Simulation summary

At the GGA-PBEsol level, AgAl2Ti in P4/mmm, no. 123 shows a DOS within ~0.2 eV of EF of 0.484 states/eV per atom, an average vF of 4.573 10⁵ m/s, a Voigt–Reuss–Hill shear modulus of 65.08 GPa, a polycrystalline Young's modulus (Hill) of 165.3 GPa, a stiffness matrix element C11 of 192.1 GPa and a stiffness matrix element C12 of 78.95 GPa. According to GGA-PBE, a (100) slab of orthorhombic Ge2Mo (9.5 Å thin film) has a DOS within ~0.2 eV of EF of 0.568 states/eV per atom. At the DFT-LDA level, Al2LiPt in Fm-3m, no. 225 (lattice parameters set to LiPtGa2 values) shows a DOS within ~0.2 eV of EF of 0.239 states/eV per atom and an average vF of 10.03 10⁵ m/s. At the LDA (VWN) level, AlCu2Li in Fm-3m, no. 225 shows a DOS within ~0.2 eV of EF of 0.271 states/eV per atom and an average vF of 11.10 10⁵ m/s. According to GGA-PBEsol, N4Nb2TaV in R3m, no. 160 has a DOS within ~0.2 eV of EF of 0.603 states/eV per atom. At the GGA-PBE level, AuGeY in P63mc, no. 186 (lattice parameters set to LuAuGe values) (remark: doubtful) shows a DOS within ~0.2 eV of EF of 0.146 states/eV per atom. According to LAK, CuNiSn in I4mm, no. 107 has a DOS within ~0.2 eV of EF of 0.367 states/eV per atom, an average vF of 7.496 10⁵ m/s, a polarization-averaged intraband plasma energy of 6.510 eV, a Drude plasma frequency for light polarized in the basal plane of 6.531 eV, a c-axis Drude plasma frequency of 6.467 eV and a mean ρ0 × λ over crystal directions of 9.333 10⁻¹⁶ Ω m². According to SCAN, RbBi2 in Fd-3m (remark: doubtful) has a DOS within ~0.2 eV of EF of 0.286 states/eV per atom. At the WC level, InTe in Fm-3m, no. 225 shows a DOS within ~0.2 eV of EF of 0.463 states/eV per atom, an average vF of 9.969 10⁵ m/s, a polarization-averaged intraband plasma energy of 6.748 eV and a mean ρ0 × λ over crystal directions of 11.84 10⁻¹⁶ Ω m². According to DFT-LDA, AlCuRh in F-43m, no. 216 (lattice parameters set to AgCuAl values) has a DOS within ~0.2 eV of EF of 0.500 states/eV per atom and an average vF of 5.339 10⁵ m/s. According to r2SCAN meta-GGA, CN2NbZr2 in P-3m1, no. 164 (lattice parameters set to Zr2VCN2 values) has a DOS within ~0.2 eV of EF of 0.280 states/eV per atom, a polarization-averaged intraband plasma energy of 6.117 eV, a Drude plasma frequency for light polarized in the basal plane of 6.126 eV, a c-axis Drude plasma frequency of 6.100 eV, a mean ρ0 × λ over crystal directions of 10.33 10⁻¹⁶ Ω m² and a ρ0λ within the basal plane of 9.774 10⁻¹⁶ Ω m². According to DFT-LDA, As2BIn in P-4m2, no. 115 (remark: doubtful) has a DOS within ~0.2 eV of EF of 0.040 states/eV per atom. According to RPBE, NTaV in P3m1, no. 156 has a DOS within ~0.2 eV of EF of 0.508 states/eV per atom and an average vF of 4.430 10⁵ m/s. According to GGA-PBEsol, AlCe2O6Ru in P4/mmm, no. 123 (remark: doubtful) has a DOS within ~0.2 eV of EF of 1.492 states/eV per atom. According to DFT-LDA, a two-dimensional crystal of AsBrV (parallel-stacked bilayer, As on top of Br) has a DOS within ~0.2 eV of EF of 0.987 states/eV per atom, a DOS spin polarization near EF of -17.28 % and a largest local spin magnetic moment μ_spin of 0.496 μB. According to GGA-PBEsol, GaTi2 in P63/mmc, no. 194 (-4.5% biaxial strain in (0001), no Poisson relaxation) has a DOS within ~0.2 eV of EF of 0.939 states/eV per atom, a polarization-averaged intraband plasma energy of 3.786 eV, a Drude plasma frequency for light polarized in the basal plane of 3.319 eV, a c-axis Drude plasma frequency of 4.581 eV, a mean ρ0 × λ over crystal directions of 10.35 10⁻¹⁶ Ω m² and a ρ0λ within the basal plane of 12.72 10⁻¹⁶ Ω m².